Calculated properties

1. CsCl-type RuSi (Pm-3m): r2SCAN conventional cell volume 24.72 Å³, number of atoms in the cell 2